niobium titanium oxide glass (Ti/(Nb+Ti) = 0.24) was studied in r²SCAN+rVV10 (remark: a learned potential made the glass), where its harmonic heat capacity (100 K) equals 0.208 J/(g K), its harmonic heat capacity (150 K) equals 0.318 J/(g K), its harmonic heat capacity (200 K) equals 0.404 J/(g K), its harmonic heat capacity (250 K) equals 0.469 J/(g K), its harmonic heat capacity (300 K) equals 0.517 J/(g K) and its harmonic heat capacity (400 K) equals 0.580 J/(g K). Ge–As–Sb–Se glass (9 at.% Ge, 5 at.% As, 5 at.% Sb and 81 at.% Se) was studied in r²SCAN+rVV10 (remark: a learned potential made the glass), where its harmonic heat capacity (500 K) equals 0.305 J/(g K) and its harmonic heat capacity (600 K) equals 0.306 J/(g K). Si-Al-O-N glass (cation ratio Si:Al = 62:38, N/(N+O) = 0.62) was studied in r²SCAN+rVV10 (remark: a learned potential made the glass), where its harmonic heat capacity (500 K) equals 0.977 J/(g K) and its harmonic heat capacity (600 K) equals 1.04 J/(g K). Si-Al-O-N glass (cation ratio Si:Al = 79:21, N/(N+O) = 0.27) was studied in r²SCAN+rVV10 (remark: a learned potential made the glass), where its harmonic heat capacity (100 K) equals 0.227 J/(g K), its harmonic heat capacity (150 K) equals 0.382 J/(g K), its harmonic heat capacity (200 K) equals 0.517 J/(g K), its harmonic heat capacity (250 K) equals 0.632 J/(g K), its harmonic heat capacity (300 K) equals 0.729 J/(g K) and its harmonic heat capacity (400 K) equals 0.875 J/(g K). (Hf₀.₈₂Zr₀.₁₈)O₂ glass was studied in r²SCAN+rVV10 (remark: a learned potential made the glass), where its harmonic heat capacity (500 K) equals 0.343 J/(g K) and its harmonic heat capacity (600 K) equals 0.355 J/(g K). Within r²SCAN+rVV10, amorphous Sn59Al22W19 oxide (remark: a learned potential made the glass) is found to have a harmonic heat capacity (100 K) of 0.155 J/(g K), a harmonic heat capacity (150 K) of 0.235 J/(g K), a harmonic heat capacity (200 K) of 0.298 J/(g K), a harmonic heat capacity (250 K) of 0.347 J/(g K), a harmonic heat capacity (300 K) of 0.384 J/(g K) and a harmonic heat capacity (400 K) of 0.434 J/(g K). Within r²SCAN+rVV10, amorphous Hf77Si23 oxynitride with 25% N (remark: a learned potential made the glass) is found to have a harmonic heat capacity (500 K) of 0.350 J/(g K) and a harmonic heat capacity (600 K) of 0.365 J/(g K). Within r²SCAN+rVV10, amorphous Hf70Y30 oxynitride with 40% N (remark: a learned potential made the glass) is found to have a harmonic heat capacity (500 K) of 0.326 J/(g K) and a harmonic heat capacity (600 K) of 0.336 J/(g K). TaLuHfOx glass (Ta:Lu:Hf = 47:27:26) was studied in r²SCAN+rVV10 (remark: a learned potential made the glass), where its harmonic heat capacity (500 K) equals 0.324 J/(g K) and its harmonic heat capacity (600 K) equals 0.335 J/(g K). amorphous Si57Al43 oxynitride with 10% N was studied in r²SCAN+rVV10 (remark: a learned potential made the glass), where its harmonic heat capacity (100 K) equals 0.241 J/(g K), its harmonic heat capacity (150 K) equals 0.401 J/(g K), its harmonic heat capacity (200 K) equals 0.540 J/(g K), its harmonic heat capacity (250 K) equals 0.656 J/(g K), its harmonic heat capacity (300 K) equals 0.752 J/(g K) and its harmonic heat capacity (400 K) equals 0.893 J/(g K). Fe–Co–Ta–B glass (45 at.% Fe, 15 at.% Co, 13 at.% Ta and 27 at.% B) was studied in r²SCAN (remark: a learned potential made the glass), where its harmonic heat capacity (100 K) equals 0.181 J/(g K), its harmonic heat capacity (150 K) equals 0.251 J/(g K), its harmonic heat capacity (200 K) equals 0.295 J/(g K), its harmonic heat capacity (250 K) equals 0.325 J/(g K), its harmonic heat capacity (300 K) equals 0.344 J/(g K) and its harmonic heat capacity (400 K) equals 0.368 J/(g K). Within r²SCAN, amorphous Co55Fe31B14 (remark: a learned potential made the glass) is found to have a harmonic heat capacity (500 K) of 0.464 J/(g K) and a harmonic heat capacity (600 K) of 0.471 J/(g K). amorphous As36Ga28S36 was studied in r²SCAN+rVV10 (remark: a learned potential made the glass), where its harmonic heat capacity (100 K) equals 0.243 J/(g K), its harmonic heat capacity (150 K) equals 0.316 J/(g K), its harmonic heat capacity (200 K) equals 0.356 J/(g K), its harmonic heat capacity (250 K) equals 0.379 J/(g K), its harmonic heat capacity (300 K) equals 0.393 J/(g K) and its harmonic heat capacity (400 K) equals 0.408 J/(g K). Within r²SCAN+rVV10, SiMgOx glass (Si:Mg = 58:42) (remark: a learned potential made the glass) is found to have a harmonic heat capacity (500 K) of 1.01 J/(g K) and a harmonic heat capacity (600 K) of 1.07 J/(g K). Within r²SCAN+rVV10, BiWOx glass (Bi:W = 67:33) (remark: a learned potential made the glass; the cells have voids) is found to have a harmonic heat capacity (500 K) of 0.290 J/(g K) and a harmonic heat capacity (600 K) of 0.298 J/(g K). amorphous Ga30As5S65 was studied in r²SCAN+rVV10 (remark: a learned potential made the glass), where its harmonic heat capacity (100 K) equals 0.283 J/(g K), its harmonic heat capacity (150 K) equals 0.376 J/(g K), its harmonic heat capacity (200 K) equals 0.432 J/(g K), its harmonic heat capacity (250 K) equals 0.467 J/(g K), its harmonic heat capacity (300 K) equals 0.488 J/(g K) and its harmonic heat capacity (400 K) equals 0.513 J/(g K). Within r²SCAN+rVV10, Ge–Sb–S glass (44 at.% Ge, 20 at.% Sb and 36 at.% S) (remark: a learned potential made the glass) is found to have a harmonic heat capacity (500 K) of 0.358 J/(g K) and a harmonic heat capacity (600 K) of 0.361 J/(g K). Within r²SCAN+rVV10, As–Sb–Se glass (18 at.% As, 22 at.% Sb and 60 at.% Se) (remark: a learned potential made the glass) is found to have a harmonic heat capacity (100 K) of 0.211 J/(g K), a harmonic heat capacity (150 K) of 0.245 J/(g K), a harmonic heat capacity (200 K) of 0.261 J/(g K), a harmonic heat capacity (250 K) of 0.269 J/(g K), a harmonic heat capacity (300 K) of 0.273 J/(g K) and a harmonic heat capacity (400 K) of 0.278 J/(g K). Within r²SCAN+rVV10, InGaGeOx glass (In:Ga:Ge = 59:30:11) (remark: a learned potential made the glass) is found to have a harmonic heat capacity (500 K) of 0.471 J/(g K) and a harmonic heat capacity (600 K) of 0.486 J/(g K). Ge–As–Se glass (15 at.% Ge, 35 at.% As and 50 at.% Se) was studied in r²SCAN+rVV10 (remark: a learned potential made the glass), where its harmonic heat capacity (500 K) equals 0.319 J/(g K) and its harmonic heat capacity (600 K) equals 0.321 J/(g K). Si-Zr-O glass (cation ratio Si:Zr = 78:22) was studied in r²SCAN+rVV10 (remark: a learned potential made the glass), where its harmonic heat capacity (100 K) equals 0.235 J/(g K), its harmonic heat capacity (150 K) equals 0.364 J/(g K), its harmonic heat capacity (200 K) equals 0.471 J/(g K), its harmonic heat capacity (250 K) equals 0.559 J/(g K), its harmonic heat capacity (300 K) equals 0.632 J/(g K) and its harmonic heat capacity (400 K) equals 0.741 J/(g K). Within r²SCAN+rVV10, Ge–Sb–Te–Se glass (44 at.% Ge, 14 at.% Sb, 31 at.% Te and 11 at.% Se) (remark: a learned potential made the glass) is found to have a harmonic heat capacity (100 K) of 0.194 J/(g K), a harmonic heat capacity (150 K) of 0.223 J/(g K), a harmonic heat capacity (200 K) of 0.236 J/(g K), a harmonic heat capacity (250 K) of 0.243 J/(g K), a harmonic heat capacity (300 K) of 0.247 J/(g K) and a harmonic heat capacity (400 K) of 0.251 J/(g K). Ge–Se–S glass (23 at.% Ge, 46 at.% Se and 31 at.% S) was studied in r²SCAN+rVV10 (remark: a learned potential made the glass), where its harmonic heat capacity (500 K) equals 0.383 J/(g K) and its harmonic heat capacity (600 K) equals 0.387 J/(g K). titanium bismuth silicon oxide glass (Bi/(Ti+Bi+Si) = 0.08, Si/(Ti+Bi+Si) = 0.07) was studied in r²SCAN+rVV10 (remark: a learned potential made the glass), where its harmonic heat capacity (100 K) equals 0.218 J/(g K), its harmonic heat capacity (150 K) equals 0.349 J/(g K), its harmonic heat capacity (200 K) equals 0.453 J/(g K), its harmonic heat capacity (250 K) equals 0.532 J/(g K), its harmonic heat capacity (300 K) equals 0.591 J/(g K) and its harmonic heat capacity (400 K) equals 0.669 J/(g K).